{"compound": "NaAlO2", "space_group": "Pna21", "system": "holes", "method": "r2SCAN + SOC", "Seebeck coefficient at 300 K (doping 1e+18 per cm³) [μV/K]": 769, "Seebeck coefficient at 300 K (doping 1e+19 per cm³) [μV/K]": 571, "Seebeck coefficient at 300 K (doping 1e+20 per cm³) [μV/K]": 374, "Seebeck coefficient at 300 K (doping 1e+21 per cm³) [μV/K]": 184}
{"compound": "Sr2GaGeP", "space_group": "P21/m", "system": "conduction electrons", "method": "r2SCAN + SOC", "remark": "The undoped crystal's own electrons and holes change the coefficient by 10 μV/K or more up to 10¹⁹ per cm³ at 300 K, up to 10²⁰ at 600 K and up to 10²⁰ at 900 K, and the second set's often at heavier doping and lower temperature too. Those values, of which some even have their sign reversed, hang on the gap, and on giving electrons and holes the same relaxation time. r2SCAN usually makes a gap too narrow. HSE06 gives these bands a gap of 0.39 eV", "Seebeck coefficient at 600 K (doping 1e+18 per cm³) [μV/K]": 48, "Seebeck coefficient at 600 K (doping 1e+19 per cm³) [μV/K]": -24, "Seebeck coefficient at 600 K (doping 1e+20 per cm³) [μV/K]": -217, "Seebeck coefficient at 600 K (doping 1e+21 per cm³) [μV/K]": -79}